Cu3 Pd3 Sn2 (R-3m, No. 166) was studied in PBE, where its unit-cell volume (hexagonal axes) equals 373.0 Å³, its number of atoms in the cell equals 24 and its volume per atom equals 15.54 Å³.
Ge7 Si1 (Cmm2, No. 35) was studied in PET-OMat-S (machine-learned potential), where its unit-cell volume equals 748.7 Å³ and its number of formula units Z equals 4.
Al7 Ga1 N8 (Cmmm, No. 65) was studied in PET-OMat-S+D3(BJ) (machine-learned potential), where its unit-cell volume equals 267.7 Å³ and its number of formula units Z equals 2.
Within r2SCAN, TiV3C (Pnma) is found to have a unit-cell volume (20 atoms) of 240.6 Å³ and a volume per atom of 12.03 Å³.
NH4NiGa2(PO4)3·2H2O (C2/c) was studied in r2SCAN+U, where its unit-cell volume (116 atoms) equals 1140 Å³.
Within PET-OMAD-S (machine-learned potential), Ba1 O6 Sr1 Ti2 (Pmm2, No. 25) is found to have a unit-cell volume (10 atoms) of 122.4 Å³ and a volume per atom of 12.24 Å³.
Within r2SCAN, Cr3 Mn1 V1 (Cmmm, No. 65) is found to have a unit-cell volume (Z = 4) of 262.4 Å³ and a volume per atom of 13.12 Å³.
Ni1 O5 Te2 (C2/c, No. 15) was studied in r2SCAN+U, where its unit-cell volume (32 atoms) equals 451.5 Å³.
Ga1 Mn5 N2 (Cmcm, No. 63) was studied in r2SCAN, where its unit-cell volume equals 378.9 Å³, its number of atoms in the cell equals 32 and its volume per atom equals 11.84 Å³.
Ga1 O4 V1 (Cmcm, No. 63) was studied in LDA, where its unit-cell volume equals 267.6 Å³ and its number of formula units Z equals 4.
Hf3 Sn2 Ta3 (R32, No. 155) was studied in PET-OMat-S (machine-learned potential), where its unit-cell volume (hexagonal axes, 24 atoms) equals 486.6 Å³.
Cu1 Ga1 S1 Te1 (Cc, No. 9) was studied in r2SCAN, where its unit-cell volume equals 361.9 Å³ and its number of atoms in the cell equals 16.